| Crystal | Symmetry | System | Functional | Remark | Result |
|---|---|---|---|---|---|
| C14H18Cl2N2Pt | #14 | - | r²SCAN+rVV10 shifted to the HSE06 gap | - | refractive index at long wavelengths 1.82; electronic permittivity 3.30; refractive index at 589 nm 1.86; birefringence at long wavelengths 0.273; birefringence at 589 nm 0.315; Abbe number 24 |
| PtS | P42/mmc | - | Boltzmann equation in r²SCAN | - | share of the lattice thermal conductivity that is tunnelling between modes at 300 K by the Boltzmann equation in r2SCAN 0.09 %; ratio of the best direction's lattice thermal conductivity to the worst's at 300 K by the Boltzmann equation in r2SCAN 1.03; lattice thermal conductivity in its worst direction at 300 K by the Boltzmann equation in r2SCAN 73.60 W/(m K); mean width of the phonons, as a share of their frequency, at 300 K by the Boltzmann equation in r2SCAN 0.21 %; mean lattice thermal conductivity in r2SCAN at 300 K 75.0 W/(m K) |
| diamond cubic Si | Fd-3m | N on Si's site next to interstitial Ni | HSE06 | the host may rearrange around N_Si–Ni_i(0); the host may rearrange around N_Si–Ni_i(-1) | transition level above valence band (0/-1) 0.48 eV; transition level below conduction band (0/-1) 0.66 eV |
| Ti3Zn | P63/mmc | - | PET-OMat-S (machine-learned potential) | - | lowest optical phonon at the zone centre (negative if imaginary) 130.5 cm⁻¹ |
| HfZrCSb | #164 | - | r2SCAN | - | energy of formation -0.9 eV/atom |
| ScAl7N8 | #8 | - | r2SCAN | without LO-TO splitting | top optical phonon 765 cm-1 |
| ScNiPdGa | #216 | - | r2SCAN | - | shear modulus 39.1 GPa; Young's modulus 107 GPa; Poisson ratio 0.37; density 7.88 g/cm³; hydrostatic bulk modulus 143 GPa; universal anisotropy index 0.98 |
| Ta3Nb6Pt | #11 | - | r2SCAN | - | mean Bader charge (Ta) -0.05 e; mean Bader charge (Nb) 0.32 e; mean Bader charge (Pt) -1.75 e |
| Ba3Nb2O2(PO4)4 | #2 | N dopant on an O site (N_O), Wyckoff 2i, at 0.05 0.19 0.22 in direct coordinates | r²SCAN with HSE06 band edges | - | unpaired electrons (charge +2) 1; unpaired electrons (charge +1) 0.00; unpaired electrons (charge 0) 1; unpaired electrons (charge -1) 0.00 |
| TaRhCuPt3 | R3m | - | PBEsol | - | density of states within about 0.4 eV of the Fermi level 0.777 states/eV per atom |
| CuCoCrO4 | #91 | - | r²SCAN+U | - | density 5.52 g/cm³ |
| Y6MgAl5 | #65 | - | r2SCAN | - | highest phonon energy 35 meV |
| BaFeIrAs2 | #119 | - | r2SCAN | - | states at the Fermi level per eV per atom of its element (Ba 5d) 0.42; states at the Fermi level per eV per atom of its element (Fe 3d) 1.03; states at the Fermi level per eV per atom of its element (Ir 5d) 0.83; states at the Fermi level per eV per atom of its element (As 4s) 0.023; states at the Fermi level per eV per atom of its element (As 4p) 0.32 |
| Mn2CoNi12 | #12 | - | r2SCAN | - | calculated band gap 0.0 eV |
| YC3O6H3 | #160 | - | HSE06+BSE | - | binding energy of the lowest direct exciton 2.344 eV; energy of the lowest bright exciton 5.120 eV; refractive index at 589 nm with excitons 1.782 |
| Na2Nb4O7(SeO3)4 | P-1 | - | r2SCAN | - | field gradient Vzz (Na) 0.94 ×10²¹ V/m²; field gradient's asymmetry (Na) 0.90; quadrupole coupling size (Na) 2.37 MHz; highest NQR line (Na) 1.34 MHz |